Simulation summary

Formula  Space group  Method  Remark  Result
orthorhombic BiSr2ScO6  Imm2  PBE  -  cell volume (Z = 2) 288.0 Å³
Rh4In3Ga  P4/mmm  r2SCAN  -  volume of the unit cell (8 atoms) 125.8 Å³
Zr4Mn  I4/m  MACE-MPA-0 (machine-learned potential)  -  unit cell volume 204.6 Å³; number of atoms in the cell 10
rhombohedral CuGe4S2Se3  R3m  r2SCAN  doubtful: it relaxed to a cell whose proportions differ from the given one's by over 8%  volume of the unit cell (hexagonal axes) 674.3 Å³; number of atoms in the cell 30
tetragonal bismuth orthotantalate (BiTaO4)  I4_1/a  AM05  -  volume of the conventional unit cell 318.1 Å³; number of formula units Z 4
TiIn  P4/mmm  r2SCAN  -  volume of the unit cell 37.95 Å³; number of atoms in the cell 2; volume per atom 18.98 Å³
trigonal ZnCu2SiO4  P-3m1  PBE  -  unit cell volume (8 atoms) 89.12 Å³; volume per atom 11.14 Å³
PbCrF6  R-3  PBEsol  doubtful  unit cell volume (hexagonal axes, Z = 3) 368.1 Å³
monoclinic zinc metal (Zn)  C2/m  r2SCAN  -  unit cell volume 86.78 Å³; number of atoms in the cell 6
rhombohedral germanium(II) selenide  -  PET-OMAD-S (machine-learned potential)  -  unit cell volume (hexagonal axes) 132.1 Å³; number of atoms in the cell 6
MnP-type zirconium monotelluride  Pnma  r2SCAN+SOC  -  unit cell volume (Z = 4) 198.2 Å³
trigonal Cd2BaP2  P-3m1  PBE  -  unit cell volume (Z = 1) 130.0 Å³; volume per atom 26.01 Å³
trigonal SnYSrSb3  P3m1  r2SCAN  -  cell volume 777.4 Å³; number of atoms in the cell 24
cubic BiTaNa2O6  Fm-3m  PBEsol  -  cell volume (Z = 4) 523.7 Å³
Nb3ZrO8  I-42m  PBEsol  -  cell volume (24 atoms) 254.0 Å³
trigonal CdCu2SrSb2  P-3m1  PBEsol  -  unit cell volume 131.7 Å³; number of atoms in the cell 6
Pd2SeS3  Cc  optB86b-vdW  -  volume of the unit cell 493.2 Å³; number of formula units Z 4
orthorhombic HgZnCu4Cd2Ba2  C222  PBEsol  -  unit-cell volume 430.2 Å³; number of formula units Z 2
SiSn  I-4m2  GFN1-xTB (tight binding)  -  cell volume V (4 atoms) 75.62 Å³; volume per atom 18.91 Å³
tetragonal ZnRbP  P4/nmm  PBEsol  -  cell volume 142.5 Å³; number of formula units Z 2
rhombohedral Rb2SrC2O6  R-3m  r2SCAN  -  unit cell volume (hexagonal axes) 522.4 Å³; number of atoms in the cell 33
hexagonal thallium bismuth disulfide (TlBiS2)  P6_3/mmc  PBEsol  -  cell volume V 209.0 Å³; number of formula units Z 2
rhombohedral Fe3Mn3O8  R-3m  MACE-MPA-0 (machine-learned potential)  not the ground state  volume of the conventional unit cell (hexagonal axes, Z = 3) 498.6 Å³
monoclinic Au5Ag2Cu2  C2/m  r2SCAN  -  unit cell volume (Z = 2) 292.5 Å³; volume per atom 16.25 Å³
alpha-yttrium sulfofluoride  P4/nmm  r2SCAN  -  unit cell volume 97.38 Å³; number of atoms in the cell 6
B1 lead monoselenide  -  r2SCAN  -  unit cell volume (8 atoms) 235.1 Å³
rhombohedral AlGaNP  R3m  PET-OMAD-S (machine-learned potential)  -  conventional cell volume (hexagonal axes, Z = 6) 365.2 Å³
orthorhombic V2GeO  Cmmm  PBE+U  -  volume of the conventional unit cell 104.8 Å³; number of atoms in the cell 8
CsTi6Sb8  P6/mmm  r2SCAN+rVV10  -  unit cell volume 387.9 Å³; number of formula units Z 1
monoclinic Au3Cu2La2  C2/m  MACE-MPA-0 (machine-learned potential)  -  volume of the unit cell 298.8 Å³; number of formula units Z 2
rhombohedral CuNb5Ti4  R-3m  r2SCAN  -  unit cell volume (hexagonal axes, Z = 3) 506.4 Å³
orthorhombic PtBa2Si  Amm2  r2SCAN  -  unit-cell volume 251.1 Å³; number of atoms in the cell 8